DFT results

When Mg5 Te6 Zn1 [P31m] is calculated with PET-OMat-S+D3(BJ) (machine-learned potential), the unit cell volume is 387.0 Å³ and the number of formula units Z is 1. We ran r²SCAN on Mg3HfFe8 [R3m] and found that its unit cell volume (hexagonal axes, Z = 3) is 517.0 Å³. When c-BP is calculated with LAK, the unit cell volume (Z = 4) is 94.47 Å³. We ran PBEsol on Ba2 Co1 O6 Os1 [Fm-3m] (remark: not the ground state) and found that its unit cell volume (40 atoms) is 506.5 Å³ and its volume per atom is 12.66 Å³. When F6 Ni1 Sr2 [P-3m1] is calculated with r²SCAN, the unit cell volume is 113.3 Å³ and the number of formula units Z is 1. We ran SevenNet-0 (machine-learned potential) on La1 O3 Sc1 [P3m1] and found that its unit cell volume is 71.29 Å³ and its number of formula units Z is 1. When Cr1 Cu1 S4 Sn1 [Imma] is calculated with PBE, the unit cell volume (28 atoms) is 537.6 Å³. When Ca2 Ni1 Pd11 Ta2 [I4/mmm] is calculated with N12, the unit cell volume is 502.4 Å³ and the number of atoms in the cell is 32. We ran r²SCAN on C12 Cs1 Mo3 O6 Ti12 [P-62m] and found that its unit cell volume is 410.0 Å³ and its number of atoms in the cell is 34. When Bi1 Cd1 Li2 Mg1 Sb1 [Pmm2] is calculated with r²SCAN0, the unit cell volume (6 atoms) is 150.6 Å³. When C1 Ta1 [P6<sub>3</sub>/mmc] is calculated with r²SCAN, the unit cell volume (Z = 6) is 135.4 Å³. We ran PET-OMat-S+D3(BJ) (machine-learned potential) on Li2 Si1 Te4 Zn1 [I-4] and found that its unit cell volume is 449.6 Å³ and its number of formula units Z is 2. We ran r²SCAN+rVV10 on Ag1 Cs1 O1 [I4/mmm] and found that its unit cell volume is 629.0 Å³ and its number of atoms in the cell is 24. When ordered Sn<sub>0.5</sub>Ge<sub>0.5</sub>Si<sub>4</sub>C [Cm] is calculated with HSE06, the unit cell volume is 428.7 Å³ and the number of atoms in the cell is 24. When Al1 Cl6 Lu1 [C2] is calculated with rVV10, the unit cell volume (16 atoms) is 406.6 Å³. When Li6AsSeI [P63mc] is calculated with r²SCAN, the unit cell volume is 367.7 Å³ and the number of formula units Z is 2.